Simulation summary

compound & functional & remark & thermal conductivity at 600 K from Allen-Feldman theory [W m-1 K-1] \\
\hline
a-Sb0.25Te0.21Se0.54 & r²SCAN+rVV10 & a learned potential made the glass; this method failed its lab check; its conductivities tend to be low & 0.172 \\
a-Zr0.48Ti0.21Ga0.16Al0.15O1.845 & r²SCAN+rVV10 & a learned potential made the glass; this method failed its lab check; its conductivities tend to be low & 1.25 \\
a-Ge0.26Te0.4Se0.34 & r²SCAN+rVV10 & a learned potential made the glass; this method failed its lab check; its conductivities tend to be low & 0.125 \\
a-Hf0.94Ti0.06O2 & r²SCAN+rVV10 & a learned potential made the glass; this method failed its lab check; its conductivities tend to be low & 0.998 \\
a-Si0.46Ge0.29Al0.13B0.12O1.875 & r²SCAN+rVV10 & a learned potential made the glass; this method failed its lab check; its conductivities tend to be low & 0.841 \\
a-ZrHfOx (Zr:Hf = 57:43) & r²SCAN+rVV10 & a learned potential made the glass; this method failed its lab check; its conductivities tend to be low & 1.10 \\
amorphous Ti71Bi29 oxide & r²SCAN+rVV10 & a learned potential made the glass; this method failed its lab check; its conductivities tend to be low & 1.07 \\
amorphous Ge39Ba37Si24 oxide & r²SCAN+rVV10 & a learned potential made the glass; this method failed its lab check; its conductivities tend to be low & 0.504 \\